DFT results

1. LiCdBO3 (P-6): DFT (r2SCAN) specific heat at constant volume at 298 K 0.560 kJ/(kg K)
2. Cs2ThBr5Cl (#107): r2SCAN+rVV10 specific heat at constant volume at 298 K 0.235 kJ/(kg K)
3. K$_{3}$BiTe$_{3}$ (P2$_{1}$3): r2SCAN+rVV10 specific heat at constant volume at 298 K 0.242 kJ/(kg K)
4. Na2BaSi2O6 (P21): DFT (r2SCAN) specific heat at constant volume at 298 K 0.589 kJ/(kg K)
5. Sc2S3 (R-3): DFT (r2SCAN) specific heat at constant volume at 298 K 0.602 kJ/(kg K)